Simulation summary

(001) antiferrodistortive SrTiO3 surface, SrO-terminated, with TiO2 beneath, from the bulk band edges by DFT-r2SCAN -> surface electron affinity (EA) 1.5 eV; vs expt.: SrTiO3 (Pm-3m): surface electron affinity 3.9 eV
C2/c Y2SiO5(10-1) on P-4m2 InGaSb2(100) [zincblende (110)], fit 2 by r²SCAN+rVV10 -> work of separation 0.740 J m-2, shortest nearest-neighbor distance across the interface 1.95 angstrom, interface dipole potential -0.877 eV
orthorhombic Rb2CuVSe4 [Fddd] by r²SCAN+rVV10 -> average electron effective mass 3.20 m_0
orthorhombic Ta5Ru6Sb [Immm] by DFT-r2SCAN -> Ta-5d N(EF) per eV per Ta atom 0.69, Ru-4d N(EF) per eV per Ru atom 0.51, Sb-5s N(EF) per eV per Sb atom 0.056, Sb-5p N(EF) per eV per Sb atom 0.11
MoB2 (10-14) (R-3m) on top of TlBiTe2 (0001) (R-3m) by r²SCAN+rVV10 -> shortest nearest-neighbor distance across the interface 2.80 angstrom, interface dipole potential 1.49 eV
monoclinic P2NHF4 [P2_1/c] by r²SCAN+rVV10 -> hole mass 12° off the bc-plane normal 2.3 m_0, mh* along b 9.0 m_0, m* of holes at 12° from the c-axis 15 m_0
rhombohedral CaGa2SnO6 [R-3] by DFT-r2SCAN -> Ga 4s electron count per atom (filled states) 0.6, mean energy of the filled gallium 4s states measured from the valence band edge -4.93 eV, Ga 4p electron count per atom (filled states) 0.7, mean energy of the filled gallium 4p states measured from the valence band edge -2.82 eV, Sn 5s electron count per atom (filled states) 0.6, mean energy of the filled tin 5s states measured from the valence band edge -5.59 eV
monoclinic C16H12FeN8 [C2/c] by r²SCAN+rVV10 -> hull distance 224 meV atom⁻¹, energy of cohesion 5.22 eV per atom, calculated density 1.56 g/cm³
orthorhombic Ag3SbF8 [C222] by r²SCAN+rVV10 -> m*h,a 2.9 m_0, hole eff. mass (c direction) 9.4 m_0
L21 GdAg2In by DFT-r2SCAN -> elastic constant C11 101 GPa, elastic constant C12 73.8 GPa, elastic constant C44 40.5 GPa
triclinic Li8FeO6 [P-1] by r²SCAN+U -> hull distance 28 meV atom⁻¹, calculated density 2.81 g/cm³
orthorhombic ZrFeNi [Imma] by DFT-r2SCAN -> largest sphere-integrated spin magnetisation 2.57 μB, stabilization energy of the best altermagnetic state over the best competing magnetic state -310 meV per magnetic atom